1. La2Hf3O9 in C2/m, (010) surface: band alignment in G0W0 (on r²SCAN's bands) (remark: a learned potential puts a cut that couldn't be used 0.31 J/m² lower; the crystal distorts in a learned potential) surface G0W0 ionization potential 7.12 eV, surface electron affinity from one-shot GW 1.39 eV, one-shot GW hole barrier ΔEv from TiO2 (rutile) -1.05 eV, G₀W₀ limiting barrier height for carriers from rutile TiO2 -1.05 eV, G0W0 conduction band offset at the most stable surface relative to rutile TiO2 3.39 eV
2. trigonal HgMg3STe3 in #156: DFT (r2SCAN) minimum optical phonon frequency ω_min at the Γ point (imaginary modes negative) 22.14 1/cm
3. cassiterite (tin(IV) oxide), F_O-V_Sn: DFT (r2SCAN) (remark: the host may rearrange around F_O–v_Sn(0); F_O–v_Sn can rearrange into a lower defect) (2-/0) defect level above the top of the valence band 0.95 eV
4. Co2Ir in P6/mmm: DFT (r2SCAN) hyperbolic spectral bandwidth Δ(ħω) 0.00 eV, average interband ε₂ between 800 and 2500 nm 42
5. monoclinic Ba2MgGa2P4 in #12: r²SCAN+SOC (remark: The undoped crystal's own electrons and holes change the coefficient by 10 μV/K or more up to 10¹⁹ per cm³ at 600 K and up to 10²⁰ at 900 K, and the second set's often at heavier doping and lower temperature too. Those values, of which some even have their sign reversed, hang on the gap, and on giving electrons and holes the same relaxation time. r2SCAN usually makes a gap too narrow. HSE06 gives these bands a gap of 0.91 eV) σ/τ in the direction of maximum conductivity at zero doping and T = 300 K 0.00020 ×10¹⁸ per Ω m s, σ/τ in the direction of maximum conductivity at zero doping and T = 600 K 0.12 ×10¹⁸ per Ω m s, σ/τ in the direction of maximum conductivity at zero doping and T = 900 K 1.3 ×10¹⁸ per Ω m s, undoped conductivity-to-relaxation-time ratio in the second most conductive principal direction at 300 K 0.00018 ×10¹⁸ per Ω m s, undoped conductivity-to-relaxation-time ratio in the second most conductive principal direction at 600 K 0.11 ×10¹⁸ per Ω m s, undoped conductivity-to-relaxation-time ratio in the second most conductive principal direction at 900 K 1.0 ×10¹⁸ per Ω m s
6. rock salt zirconium(III) nitride in #225, V_Zr^0 center, Zr-rich: DFT (r2SCAN) formation energy without structural relaxation 3.50 eV, change in net magnetisation 0.0 μB
7. orthorhombic SrPd2Tl2(011) slab in #62: DFT (r2SCAN) WF 3.05 eV
8. monoclinic MnHC2O3 in #14: DFT (r2SCAN) first-neighbor distance r(H–O) 0.97 angstrom, first-neighbor distance r(C–O) 1.25 angstrom, first-neighbor distance r(Mn–O) 2.10 angstrom
9. hexagonal MgRhGa in #189: DFT (r2SCAN) Rh 4d partial density of states at the Fermi level per eV per Rh atom 0.41, Ga 4s partial density of states at the Fermi level per eV per Ga atom 0.072, Ga 4p partial density of states at the Fermi level per eV per Ga atom 0.38
10. rock salt germanium(II) selenide in #225, V_Se^0 center, Se-rich: DFT (r2SCAN) (remark: Another defect let the crystal relax to a form that is 14 meV per atom lower, so the crystal is unstable at 0 K, and these numbers are for the undistorted form) defect formation energy 2.48 eV
11. IrCuZn2 in I4/mmm: DFT (r2SCAN) ρλ product along the least favorable axis 15.0 ×10⁻¹⁶ Ω m²
12. orthorhombic Ca8Al2Ge in #71: DFT (r2SCAN) μ_0M_s 0.052 T, spin polarization at EF 28 %
13. I4mm BaSrTi2O6(110) [perovskite (100)] on top of I-42m Cu2ZnGeSe4(001): r²SCAN+rVV10 with HSE06 band edges valence band offset ΔEv (positive if lower in Cu2ZnGeSe4) -1.96 eV, conduction band offset ΔEc (positive if lower in Cu2ZnGeSe4) 0.545 eV
14. Ta11W in Cmmm: DFT (r2SCAN) hyperbolic spectral bandwidth Δ(ħω) 0.00 eV, average interband ε₂ between 800 and 2500 nm 15
15. tetragonal HfTiCu(001) slab in #129, 10.6 Å film: DFT (r2SCAN) WF 4.06 eV
16. tetragonal Ti2MnCo5B2 in #127: DFT (r2SCAN) first-neighbor distance r(Co–B) 2.04 angstrom, first-neighbor distance r(Ti–B) 2.43 angstrom, first-neighbor distance r(Mn–Co) 2.44 angstrom